First-principles data

compound & space group & functional & remark & result \\
\hline
IrHo2 & #62 & r2SCAN & 4f moments left out & magnetic moment per formula unit 0.00 μB \\
strontium pyroarsenate (Sr2As2O7) & #12 & r2SCAN & - & magnetic moment 0.00 μB/formula unit \\